Computed values

Q: What does r2SCAN+U give for Ba2MnPtO6 in P-3m1?
A: The Weiss temperature θ_W is -26 K.

Task: estimate the r2SCAN meta-GGA result for In2CrZr2S6 in C2/m.
Answer: Weiss temperature θ_W 0.73 K

Task: estimate the r2SCAN+U result for Mn3In2Sb3O14 in C2/m.
Answer: Weiss temperature θ_W -6.9 K

Task: estimate the r2SCAN+U result for LiLa4NiO8 in Cmmm.
Answer: Weiss temperature θ_W -3.4 K

Q: What does r2SCAN meta-GGA give for RbKIrF6 in P312?
A: The Weiss temperature θ_W is -1.7 K.

Task: estimate the r2SCAN meta-GGA result for Ba2CaAlSi2 in Ibam.
Answer: Weiss temperature θ_W 112 K

Task: estimate the r2SCAN+U+rVV10 result for NiPtCl6 in P-31c.
Answer: Weiss temperature θ_W -5.5 K

Q: What does r2SCAN meta-GGA give for K2Mn3S4 in P2/c?
A: The Weiss temperature θ_W is -1770 K.

Q: What does r2SCAN meta-GGA give for La2FeIr3P4 in P-4m2?
A: The Weiss temperature θ_W is -508 K.

Task: estimate the r2SCAN+U result for ZnNiPtO4 in Imma.
Answer: Weiss temperature θ_W -7.3 K

Task: estimate the r2SCAN meta-GGA result for NiInIO6 in P42nm.
Answer: Weiss temperature θ_W -34 K

Task: estimate the r2SCAN+U result for 1T-Li2MnO2.
Answer: Weiss temperature θ_W -114 K

Task: estimate the r2SCAN+rVV10 result for CsCrP2O2Se5 in P1.
Answer: Weiss temperature θ_W 18 K

Q: What does r2SCAN meta-GGA give for Ag2RuF6 in P42/mnm?
A: The Weiss temperature θ_W is -0.003 K.

Q: What does r2SCAN+U+rVV10 give for NaFe3Cl9 in Cc?
A: The Weiss temperature θ_W is -144 K.